Ti3MoCo2 (Fmm2) by rSCAN (remark: doubtful: it includes the strain energy of another functional's geometry) -> formation energy -0.2 eV/atom
Co16B15(021) (Cm), slab: large by RPBE -> adsorption energy of N by RPBE -0.41 eV, adsorption energy of O by RPBE -0.40 eV, adsorption energy of N less that of O by RPBE -0.01 eV
TaZrCN (Pmm2) by DFT-PBEsol -> theoretical band gap 0.0 eV
InSiTe3 (P-31m) by r2SCAN+rVV10 -> rms displacement at 298 K (In, c) 0.169 Å, rms displacement at 298 K (In, perpendicular to c) 0.118 Å, rms displacement at 298 K (Si, c) 0.140 Å, rms displacement at 298 K (Si, perpendicular to c) 0.100 Å, rms displacement at 298 K (Te, c) 0.140 Å, rms displacement at 298 K (Te, perpendicular to c) 0.111 Å
MgCdO2 (R-3m), at 300 K by DFT-r2SCAN -> cubic forces at classical thermal displacements percent of harmonic 17, four phonon percent of heat carrying phonons scattering 8, tunnelling percent of conductivity 4
RbK2IrO2 (Pnnm) by DFT-r2SCAN -> nearest neighbours (Ir–O) 1.89 Å, nearest neighbours (K–O) 2.58 Å, nearest neighbours (Rb–O) 3.06 Å
AgBSe2, neutral point defect V(Se) (4-fold site) in a sheet, 32-atom cell by DFT-PBEsol -> height between the outermost atoms 3.835 Å, mean outward shift of the defect site's first shell of neighbours -0.144 Å
CaCu2Zn2 (I4/mmm) by DFT-r2SCAN -> unscreened plasma energy of free electrons 6.74 eV, least unscreened plasma energy over polarisations 5.77 eV, lowest plasmon 11.25 eV, plasmonic quality −ε1/ε2 at 633 nm 2.4, sunlight absorbed by an opaque piece 18 %, daylight through a 10 nm film 37 %